When Ti₄BiCa₂NaO₁₂ (#6) is calculated with r2SCANh, the computed energy band gap is 3.79 eV.
We ran DFT (r2SCAN) on HfGa (Cmcm) (remark: metallic, and in good metals electrons carry most of the heat) and found that its K/μ is 1.62, its longitudinal acoustic velocity is 4.65 km/s, its vt is 2.71 km/s, its mean acoustic wave velocity is 3.00 km/s, its Debye temp. is 338 K and its κph,min is 0.80 W/m-K.
We ran r2SCAN with HSE06 band edges on a Cl-for-O substitution (ClO) in K₃SeO₄F (#140) and found that its zero-phonon transition energy for hole capture by the q = -1 defect is 3.41 eV, its dFC (hole capture, initial charge state -1) is 1.37 eV, its ⟨ħω⟩ (h⁺ capture, initial q = -1) is 39 meV, its lower bound on the Huang–Rhys factor S for hole capture in charge state -1 is 34.8, its classical barrier for nonradiative hole capture in charge state -1 is 0.76 eV and its peak emission energy Eem for hole capture at charge -1 (if radiative) is 2.04 eV.
We ran hybrid DFT (HSE06) on Cl substituting for S (next to 4 Cd) in MgCd4S2Se3 (Cm) (1 in 6) and found that its computed largest spacing between adjacent energy levels near the Fermi level is 1.411 eV and its computed energy of the lowest unoccupied state relative to the highest occupied state is 0.000 eV.
When a Mn-for-Mg substitution (MnMg) in Mg₂GeSiN₄ (#31) is calculated with r2SCAN with HSE06 band edges, the luminescence band width at room temperature for capture of an electron by the defect with charge +1 is 0.58 eV.
We ran DFT (r2SCAN) on Ag3In3SnS8 (R-3m) and found that its DOS-weighted average of E − E_VBM over occupied Sn 5s states is -8.07 eV, its electron occupation of the 5p subshell per tin atom is 2.0, its electron occupation of the 3p subshell per sulfur atom is 4.7 and its DOS-weighted average of E − E_VBM over occupied S 3p states is -2.86 eV.
We ran r2SCAN+rVV10 on InRbIBr (#123) and found that its energy above hull (E_hull) is 87 meV atom⁻¹, its cohesive energy per atom is 2.77 eV atom⁻¹, its density ρ is 4.06 g cm⁻³ and its energy of formation including the spin-orbit interaction is -1.156 eV atom⁻¹.
We ran DFT (r2SCAN) on Ga₄Pt₂Ti₃ (#12) and found that its electron occupation of the 3d subshell per titanium atom is 2.9, its DOS-weighted average of E − EF over occupied Ti 3d states is -1.91 eV, its electron occupation of the 5d subshell per platinum atom is 8.9, its DOS-weighted average of E − EF over occupied Pt 5d states is -4.36 eV, its electron occupation of the 4s subshell per gallium atom is 1.1 and its DOS-weighted average of E − EF over occupied Ga 4s states is -7.48 eV.
When CaC₂N₂Se₂ (#15) (+1.2% strain applied along the [010] axis) is calculated with hybrid DFT (HSE06), the computed min. direct gap is 4.158 eV.
We ran r2SCAN+rVV10 with HSE06 band edges on cubic ZnS (100) with a cubic AlP (100) overlayer, coincidence cell 2 and found that its VBO (AlP − ZnS) is 0.26 eV.
We ran DFT (r2SCAN) on Cu₄La₃Ca (#123) and found that its imaginary part of the interband dielectric function at 3 eV is 8.6 and its imaginary part of the interband dielectric function at 5 eV is 7.7.
When C16H14N2O4Zn (P-1) is calculated with r2SCAN+rVV10, the B0 is 25 GPa.